Computed values

orthorhombic TiWB [Cmcm] / PBEsol+DMFT / electronic heat capacity coefficient: 3.567 mJ/(mol K²)
cubic MgRuIrGe [F-43m] / PBEsol+DMFT / electronic heat capacity coefficient: 3.012 mJ/(mol K²)